Simulation summary

Task: estimate the PET-MAD-S 1.6 (machine-learned potential) result for Mg4Cl5F3 (space group P-43m, no. 215).
Answer: unit cell volume (12 atoms) 203.9 Å³

Task: estimate the r²SCAN result for RbKNa2S2 (space group P4mm).
Answer: cell volume 161.1 Å³ and number of atoms in the cell 6

Task: estimate the r2SCAN+rVV10 result for SrPdZn3 (space group I4mm, no. 107).
Answer: unit cell volume (Z = 2) 196.7 Å³

Q: What does PBEsol give for Ru2SnSi (space group P2_1, no. 4)?
A: The cell volume V is 120.1 Å³, the number of formula units Z is 2 and the volume per atom is 15.01 Å³.